{"formula": "BaCaTi2O6", "sg": "P4/mmm", "xc": "DFT-PBEsol", "cell volume [Å³]": 120.1, "number of atoms in the cell": 10}
{"formula": "Ba3Bi2TeO9", "sg": "P-3c1", "xc": "r2SCAN+D3", "volume of the conventional unit cell [Å³]": 489.6, "number of atoms in the cell": 30}
{"formula": "YSc2InN4", "sg": "Pmmm", "xc": "DFT-PBEsol", "conventional cell volume (8 atoms) [Å³]": 98.82}
{"formula": "Fe3Pd", "sg": "P-6m2", "xc": "PET-OMat-S (machine-learned potential)", "volume of the unit cell (Z = 1) [Å³]": 46.35}
{"formula": "Hf3CdC2", "sg": "P63/mmc", "xc": "DFT (r2SCAN)", "unit-cell volume (12 atoms) [Å³]": 190.7, "volume per atom [Å³]": 15.89}
{"formula": "Hf2GeSiO8", "sg": "C2/m", "xc": "DFT-PBE", "unit cell volume (24 atoms) [Å³]": 259.9}
{"formula": "Tl2HgSiF6", "sg": "C2/m", "xc": "DFT (r2SCAN)", "unit cell volume [Å³]": 361.8, "number of formula units Z": 2}
{"formula": "Hf3In", "sg": "P63/mmc", "xc": "TM", "cell volume V [Å³]": 169.5, "number of atoms in the cell": 8}
{"formula": "Mn2AtCl3", "sg": "P-3m1", "xc": "r2SCAN+U+rVV10", "unit cell volume [Å³]": 326.3, "number of atoms in the cell": 12}
{"formula": "bronze-phase TiO2", "xc": "GFN1-xTB (tight binding)", "unit cell volume [Å³]": 253.8, "number of formula units Z": 8}
{"formula": "NaClO3", "sg": "P213", "xc": "PBE+D3", "unit cell volume [Å³]": 285.6, "number of atoms in the cell": 20, "volume per atom [Å³]": 14.28}
{"formula": "Ge3Si5", "sg": "Cmm2", "xc": "AM05", "cell volume V [Å³]": 338.1, "number of formula units Z": 2}
{"formula": "Zr2PdGa", "sg": "P4/mmm", "xc": "r2SCAN+SOC", "unit-cell volume [Å³]": 73.35, "number of atoms in the cell": 4}
{"formula": "YBiXe2F6", "sg": "Fm-3m", "xc": "DFT (r2SCAN)", "unit cell volume [Å³]": 768.4, "number of atoms in the cell": 40}
{"formula": "MgPt4Pd4", "sg": "I4/mmm", "xc": "vdW-DF2", "volume of the conventional unit cell (Z = 2) [Å³]": 306.4, "volume per atom [Å³]": 17.02}
{"formula": "ScGaO3", "sg": "R32", "xc": "DFT (r2SCAN)", "unit cell volume (hexagonal axes, Z = 6) [Å³]": 322.7, "volume per atom [Å³]": 10.76}
{"formula": "Zn3P2O8", "sg": "C2/c", "xc": "DFT-PBE", "cell volume [Å³]": 714.2, "number of atoms in the cell": 52, "volume per atom [Å³]": 13.73}
{"formula": "HfCrAg", "sg": "P4/nmm", "xc": "optB88-vdW", "volume of the conventional unit cell [Å³]": 100.2, "number of atoms in the cell": 6}
{"formula": "Rb3Na2HgF9", "sg": "P-3m1", "xc": "DFT (r2SCAN)", "unit cell volume (Z = 1) [Å³]": 252.4}
{"formula": "ThRu2Sn2", "sg": "I4/mmm", "xc": "DFT-PBEsol", "unit-cell volume [Å³]": 211.0, "number of atoms in the cell": 10, "volume per atom [Å³]": 21.10}
{"formula": "Y2HfC3", "sg": "I4/mmm", "xc": "revTPSS", "unit cell volume (Z = 2) [Å³]": 177.5}
{"formula": "Li2CdTl", "sg": "Fm-3m", "xc": "DFT (r2SCAN)", "conventional cell volume [Å³]": 304.0, "number of formula units Z": 4, "volume per atom [Å³]": 19.00}
{"formula": "SrAu2In2", "sg": "P4/nmm", "xc": "r2SCAN+SOC", "unit-cell volume [Å³]": 248.2, "number of atoms in the cell": 10, "volume per atom [Å³]": 24.82}
{"formula": "GaAlN2", "sg": "P3m1", "xc": "DFT-PBE", "cell volume [Å³]": 89.61, "number of formula units Z": 2}
{"formula": "Zn2NiO3", "sg": "P-3m1", "xc": "HSEsol", "unit-cell volume (6 atoms) [Å³]": 55.50}
{"formula": "AlGa3O6", "sg": "Cm", "xc": "DFT-PBEsol", "unit cell volume [Å³]": 204.5, "number of atoms in the cell": 20}
{"formula": "NiPd2O3", "sg": "C2/m", "xc": "r2SCAN+U", "cell volume (48 atoms) [Å³]": 556.3}
{"formula": "NbPtAu", "sg": "Cmcm", "xc": "PET-MAD-S 1.6 (machine-learned potential)", "unit cell volume [Å³]": 198.7, "number of atoms in the cell": 12, "volume per atom [Å³]": 16.55}
{"formula": "CaSO4", "sg": "I41/a", "xc": "DFT-PBE", "cell volume (Z = 4) [Å³]": 285.4, "volume per atom [Å³]": 11.89}
{"formula": "Ti6Al2As", "sg": "P-62m", "xc": "OFR2", "cell volume [Å³]": 147.6, "number of atoms in the cell": 9}
{"formula": "WMoRh2", "sg": "Pmm2", "xc": "DFT (r2SCAN)", "volume of the unit cell [Å³]": 58.20, "number of atoms in the cell": 4}
{"formula": "YGe2TaO6", "sg": "Fm-3m", "xc": "DFT-PBEsol", "volume of the conventional unit cell (40 atoms) [Å³]": 558.3, "volume per atom [Å³]": 13.96}